SrAg10In2 [Fmmm, No. 69]; r²SCAN; permittivity at 633 nm (ε1): -19; permittivity at 633 nm (ε2): 10
Hf2CoCuGe2 [P3m1]; r²SCAN; permittivity at 633 nm (ε1): 14; permittivity at 633 nm (ε2): 23
BaPtZn3 [Cmcm, No. 63]; r²SCAN; permittivity at 633 nm (ε1): -9.3; permittivity at 633 nm (ε2): 12
ZrTa5Nb4 [P4/mmm, No. 123]; r²SCAN; permittivity at 633 nm (ε1): -5.1; permittivity at 633 nm (ε2): 11